Cd3 Mg1 Se1 Te3 (R3m, #160) was studied in N12, where its volume of the conventional unit cell (hexagonal axes, 24 atoms) equals 778.3 Å³ and its volume per atom equals 32.43 Å³.
Within rev-vdW-DF2, B3 Ga1 Sb4 (Amm2, #38) is found to have a volume of the conventional unit cell of 341.8 Å³ and a number of formula units Z of 2.
C4 Hf4 Pt1 Sn1 (P3m1, #156) was studied in r²SCAN, where its volume of the conventional unit cell equals 174.5 Å³, its number of formula units Z equals 1 and its volume per atom equals 17.45 Å³.
half-Heusler LuPtBi (F-43m) was studied in GGA-PBE (remark: doubtful), where its volume of the conventional unit cell equals 296.4 Å³, its number of formula units Z equals 4 and its volume per atom equals 24.70 Å³.